First-principles data

Calculations on half-Heusler LiMgP in F-43m with r2SCANh yield a unit cell volume of 214.1 Å³, a number of atoms in the cell of 12 and a volume per atom of 17.84 Å³.
Calculations on SrMgZrPt$_2$ in I$\bar{4}$m2 with r2SCAN+SOC yield a cell volume V (10 atoms) of 225.9 Å³.